| Crystal | Space group | Theory | Result |
|---|---|---|---|
| Ba2Pd5Si4 | Cmce | r2SCAN | states at the Fermi level per eV per atom of its element (Ba 5d) 0.44; states at the Fermi level per eV per atom of its element (Pd 4d) 0.19; states at the Fermi level per eV per atom of its element (Si 3p) 0.36 |
| SrLaFe2O6 | P2_1/m | r2SCAN+U | states at the Fermi level per eV per atom of its element (Sr 4d) 0.003; states at the Fermi level per eV per atom of its element (La 5d) 0.005; states at the Fermi level per eV per atom of its element (La 4f) 0.004; states at the Fermi level per eV per atom of its element (Fe 3d) 0.16; states at the Fermi level per eV per atom of its element (O 2p) 0.15 |
| Ca3GaSn3 | C2/m | r2SCAN | states at the Fermi level per eV per atom of its element (Ca 3d) 0.32; states at the Fermi level per eV per atom of its element (Ga 4s) 0.12; states at the Fermi level per eV per atom of its element (Ga 4p) 0.25; states at the Fermi level per eV per atom of its element (Sn 5s) 0.031; states at the Fermi level per eV per atom of its element (Sn 5p) 0.29 |
| Pt5Ge | P-1 | r2SCAN | states at the Fermi level per eV per atom of its element (Pt 5d) 0.79; states at the Fermi level per eV per atom of its element (Ge 4s) 0.14; states at the Fermi level per eV per atom of its element (Ge 4p) 0.17 |